First-principles data

1. GaGeCN in P3m1, (10-10) surface plane: DFT (r2SCAN) (remark: may be polar) E_surf 2.2 J m-2